Formula & Symmetry & Case & measured & Theory & Result \\
\hline
MnCa4S5 & R-3m, No. 166 & - & - & r2SCAN & ΔEf -2.16 eV/atom \\
hcp Sc & P63/mmc & - & Poisson's ratio 0.28 (α), longitudinal speed of sound 5.57 km/s, transverse speed of sound 3.07 km/s & r2SCAN & bulk resistivity × MFP, directional mean 9.093 10⁻¹⁶ Ω m²; ρ0λ within the basal plane 15.06 10⁻¹⁶ Ω m²; product of resistivity and electron mean free path along the c direction 5.072 10⁻¹⁶ Ω m²; Voigt-Reuss-Hill Poisson ratio ν_VRH 0.283; polycrystalline longitudinal sound velocity 5.551 km s⁻¹; polycrystalline shear wave velocity 3.053 km s⁻¹ \\
AuNaSe & P6_3/mmc, No. 194 & (11-20) facet, 6.6 Å thick film & - & r2SCAN+D3(BJ) & CBM depth below vacuum 3.81 eV \\
GaGeSe & P-3m1, No. 164 & - & - & r2SCAN+rVV10 & cell volume per atom 24.0 Å³ per atom \\
Ca3Al6B8O24 & R3, No. 146 & - & - & r2SCAN & theoretical density 2.24 g/cm3; decomposition energy (negative if stable) 110 meV/atom; cohesive energy Ec 6.48 eV/atom \\
Si2O3 & R-3c, No. 167 & - & - & HSE06 & net spin moment 0.00 Bohr magnetons per atom \\
CaKRbBr4 & Imma, No. 74 & - & - & r2SCAN & net spin moment 0.00 Bohr magnetons per atom \\
rock-salt LaSe & Fm-3m, No. 225 & biaxial ε∥ = +0.5%, (001) plane & - & PBE & density of electronic states g(E) within roughly 0.2 eV on either side of the Fermi level 0.621 states/eV per atom; Fermi-surface average of vF 6.680 10⁵ m/s; energy difference ΔE with respect to the unstrained lattice 0.793 meV/atom; half-trace of the in-plane stress tensor (compression negative) 0.893 GPa \\
α-cristobalite SiO2 & - & (100) facet, 10.2 Å thick film & SiO2 (amorphous): surface electron affinity 0.9 eV (298 K) & PBE & CBM depth below vacuum 4.94 eV \\
RaRu2O6 & Fd-3m & - & - & r2SCAN & maximum local magnetic moment 1.39 μB; saturation magnetic polarisation Js 0.00 T; E(lowest non-FM order) − E(FM) -126 meV per magnetic atom \\
Np2KO6 & P4/mmm, No. 123 & - & - & r2SCAN & theoretical density 6.86 g/cm3; decomposition energy (negative if stable) 99 meV/atom; cohesive energy Ec 5.92 eV/atom; DOS at the Fermi level 0.35 per eV per atom \\
Mn7Ir6 & I4/mmm & - & - & r2SCAN & net spin moment 0.00 Bohr magnetons per atom \\
Ir3RuB & P3m1, No. 156 & - & - & r2SCAN & net spin moment 0.00 Bohr magnetons per atom \\
Ba3Al2Ge2 & Immm & - & - & r2SCAN & net spin moment 0.00 Bohr magnetons per atom \\
Hf2Mo3Zn & R-3m & - & - & r2SCAN & theoretical density 11.30 g/cm3; decomposition energy (negative if stable) 87 meV/atom; cohesive energy Ec 5.29 eV/atom; DOS at the Fermi level 1.09 per eV per atom \\
orthorhombic Ca2Ge & - & - & - & r2SCAN+rVV10 & theoretical density 3.08 g/cm3; decomposition energy (negative if stable) -75 meV/atom; cohesive energy Ec 3.56 eV/atom \\